First-principles data

According to DD-PBE0, ScAgV2O7 [#5] has a calculated largest energy gap near the Fermi level of 3.584 eV and a calculated electronic gap between occupied and empty levels of 3.584 eV.
According to DFT-r2SCAN, KSc2F7 [#65] (remark: has imaginary modes) has a largest imaginary phonon frequency of -40 1/cm, an ω_max of 651 1/cm and a highest LO phonon frequency at Γ of 651 1/cm.